{"formula": "orthorhombic TiNi2Pd3", "sg": "Cmmm", "xc": "r2SCAN + spin-orbit coupling", "spin magnetization [T]": 0.13}